Calculated properties

formula  space group  theory  result
Ta7S  P4/nmm  r²SCAN+rVV10  cell volume V (Z = 2) 281.0 Å³; volume per atom 17.56 Å³
CS14  R-3m  DFT-LDA  cell volume V (hexagonal axes, 45 atoms) 1009 Å³; volume per atom 22.42 Å³